Calculated properties

tungsten thiotetrachloride (WSCl4) (P-1, #2) was studied in rev-vdW-DF2, where its conventional cell volume (12 atoms) equals 306.7 Å³.
Within r2SCAN+rVV10, SnGe2Si5 (Pmm2, #25) is found to have a conventional cell volume of 178.5 Å³ and a number of formula units Z of 1.
strontium carbide (SrC2) (C2/m, #12) was studied in PET-OMat-S (machine-learned potential), where its conventional cell volume (12 atoms) equals 234.5 Å³.
the Ni-Pd-Cu-In compound Ni2PdCuIn8 (P422, #89) was studied in HSE12+SOC, where its conventional cell volume (Z = 1) equals 231.9 Å³.
GaInPAs (I2_12_12_1, #24) was studied in PET-OMat-S (machine-learned potential), where its conventional cell volume equals 400.6 Å³ and its number of formula units Z equals 4.
NaMgN (sodium magnesium nitride) (P-42_1m, #113) was studied in DFT (r2SCAN), where its conventional cell volume equals 162.4 Å³ and its number of atoms in the cell equals 12.
Within DFT (LDA), AlSiSe (R-3m) is found to have a conventional cell volume (hexagonal axes, 18 atoms) of 414.4 Å³.
Within r2SCAN+rVV10, VSnAs2 (vanadium tin arsenide) (Pmmn, #59) is found to have a conventional cell volume of 1598 Å³ and a number of formula units Z of 20.
Within DFT-PBEsol, Tl3AsSe3 (R3m) is found to have a conventional cell volume (hexagonal axes) of 580.2 Å³, a number of formula units Z of 3 and a volume per atom of 27.63 Å³.
Sc4ZrAlSi4 (Cmcm) was studied in DFT-PBE, where its conventional cell volume (Z = 4) equals 745.2 Å³ and its volume per atom equals 18.63 Å³.
Within DFT (r2SCAN), TiAg2Al (Fm-3m) is found to have a conventional cell volume of 262.8 Å³ and a number of formula units Z of 4.
Within DFT (r2SCAN), LiOsMoO6 (lithium osmium molybdenum oxide) (R3, #146) is found to have a conventional cell volume (hexagonal axes, 27 atoms) of 299.4 Å³.
Cu2MoO4 (copper molybdenum oxide) (Ibam, #72) was studied in r2SCAN+U, where its conventional cell volume (Z = 8) equals 747.6 Å³.
Within r2SCAN+D3(BJ)-ATM, the Hf-Pd-Ag compound Hf3PdAg2 (P4/mmm, #123) is found to have a conventional cell volume (6 atoms) of 113.0 Å³ and a volume per atom of 18.83 Å³.
InSc2BN4 (Cm) was studied in DFT-PBEsol, where its conventional cell volume (Z = 2) equals 197.3 Å³.
BiYbO2I (P2_1/m, #11) was studied in DFT (r2SCAN), where its conventional cell volume equals 228.8 Å³ and its number of formula units Z equals 2.
Within DFT (r2SCAN), the Y-Ir-Au compound Y5IrAu2 (Pbam, #55) is found to have a conventional cell volume of 404.6 Å³, a number of atoms in the cell of 16 and a volume per atom of 25.29 Å³.
Within MS2, C54-titanium disilicide is found to have a conventional cell volume (Z = 8) of 334.3 Å³ and a volume per atom of 13.93 Å³.
Ni2InGaO5 (nickel indium gallium oxide) (P-1, #2) was studied in r2SCAN+U, where its conventional cell volume (Z = 8) equals 771.8 Å³ and its volume per atom equals 10.72 Å³.
zinc blende titanium carbide was studied in RPBE, where its conventional cell volume (8 atoms) equals 108.2 Å³.
Within hybrid DFT (HSE06), delafossite copper gallium oxide is found to have a conventional cell volume (hexagonal axes) of 132.5 Å³, a number of atoms in the cell of 12 and a volume per atom of 11.04 Å³.
Within DFT-PBEsol, the Sc-Pd-Cu-In compound Sc4Pd2CuIn (R-3m, #166) is found to have a conventional cell volume (hexagonal axes, Z = 3) of 437.9 Å³ and a volume per atom of 18.25 Å³.
Within r2SCAN+rVV10, AgHgBr3 (Cmc21) is found to have a conventional cell volume (20 atoms) of 582.2 Å³.
Within DFT-PBEsol, YLu2ScO6 (R3) is found to have a conventional cell volume (hexagonal axes) of 421.2 Å³ and a number of formula units Z of 3.
Ta4CN3 (Cmmm, #65) was studied in MACE-MPA-0 (machine-learned potential), where its conventional cell volume equals 177.0 Å³ and its number of formula units Z equals 2.
Zr3Ni2Rh2As4 (zirconium nickel rhodium arsenide) (Pm, #6) was studied in DFT (r2SCAN), where its conventional cell volume equals 185.1 Å³ and its number of formula units Z equals 1.
Within LAK, PbSn3Se4 (lead tin selenide) (Cmmm, #65) is found to have a conventional cell volume of 478.5 Å³ and a number of atoms in the cell of 16.
Within DFT (r2SCAN), orthorhombic perovskite barium titanate is found to have a conventional cell volume (Z = 2) of 130.2 Å³ and a volume per atom of 13.02 Å³.
AlGaB2N4 (Amm2, #38) was studied in DFT-PBEsol, where its conventional cell volume equals 131.3 Å³ and its number of formula units Z equals 2.
anti-ThCr2Si2-type BiGd2O2 was studied in HSE12s, where its conventional cell volume equals 209.2 Å³ and its number of formula units Z equals 2.
Within MACE-MPA-0 (machine-learned potential), TlSe-type In0.5Ga0.5Te is found to have a conventional cell volume of 502.6 Å³ and a number of atoms in the cell of 16.
Within PBEsol+D3(BJ), AsSBr (P6_3mc, #186) is found to have a conventional cell volume (6 atoms) of 133.5 Å³ and a volume per atom of 22.25 Å³.